DFT results

| formula | space group | system | functional | result |
|---|---|---|---|---|
| Sr3Te2Se | Immm | at 300 K | r²SCAN+rVV10 | κL along a in a single 100 nm grain 4.1 W/m·K; grain-interior phonon thermal conductivity parallel to b at 100 nm grain size 4.6 W/m·K; lattice thermal conductivity κL of an individual 100 nm crystallite along the c axis 3.6 W/m·K |
| h-BN | P63/mmc | Ni on B's site | DD-RSH-CAM | (0/−1) defect level above the top of the valence band 2.75 eV; (0/−1) defect level below the bottom of the conduction band 3.99 eV; (−1/−2) defect level above the top of the valence band 6.61 eV; (−1/−2) defect level below the bottom of the conduction band 0.12 eV |